Within r²SCAN, Fe3Co [Cmmm] is found to have a bulk modulus K of 195 GPa.
Within r²SCAN, MgTiPt2 [P4/mmm] is found to have a bulk modulus K of 162 GPa.
Y4ZrZn5 [P4/mmm] was studied in r²SCAN, where its bulk modulus K equals 72 GPa.
Within r²SCAN, NbCoIr2 [Cmcm] is found to have a bulk modulus K of 276 GPa.
Within r2SCAN+rVV10, GdAg7HgSn3Te4Se8 [P1] is found to have a bulk modulus K of 36 GPa.
YZrBi [P4/nmm] was studied in r2SCAN+rVV10, where its bulk modulus K equals 80 GPa.
Within PET-OMat-S (machine-learned potential), HfRuCoGa [F-43m] is found to have a bulk modulus K of 186 GPa.
Zr6WGa2 [P-62m] was studied in r²SCAN, where its bulk modulus K equals 112 GPa.
Within MACE-MPA-0 (machine-learned potential), InGa2AlSb4 [I-4] is found to have a bulk modulus K of 48 GPa.
Ba2Pd6InGa [R-3] was studied in r²SCAN, where its bulk modulus K equals 73 GPa.
Within r²SCAN, YCo2Cu [R3m] is found to have a bulk modulus K of 106 GPa.
V4Cd5O12 [C2/c] was studied in MACE-MPA-0 (machine-learned potential), where its bulk modulus K equals 135 GPa.
Within r²SCAN, Y2Sc [C2/m] is found to have a bulk modulus K of 45 GPa.
Within GGA-PBEsol, Sc2RuP [Amm2] is found to have a bulk modulus K of 122 GPa.
Within r2SCAN+U, Ba3Fe2ZrO8 [P-3m1] is found to have a bulk modulus K of 100 GPa.
Within r²SCAN, CuVMo3S8 [Pnnm] is found to have a bulk modulus K of 69 GPa.
Within r²SCAN, Ca2CuRhN2 [Pmmm] is found to have a bulk modulus K of 109 GPa.
Sc2RuPt [P4/mmm] was studied in r²SCAN, where its bulk modulus K equals 157 GPa.
Al2TiBr8 [Pnnm] was studied in r2SCAN+U+rVV10, where its bulk modulus K equals 11 GPa.
Li2PbSnTe3 [R-3m] was studied in r2SCAN+rVV10, where its bulk modulus K equals 38 GPa.
Within SevenNet-0 (machine-learned potential), Mn2IrN [P-6m2] is found to have a bulk modulus K of 303 GPa.
RuAsP [Pmn21] was studied in r²SCAN, where its bulk modulus K equals 180 GPa.
La6FeSn2 [Fm-3m] was studied in r²SCAN, where its bulk modulus K equals 40 GPa.
Ti2NiAs [P21/m] was studied in r²SCAN, where its bulk modulus K equals 158 GPa.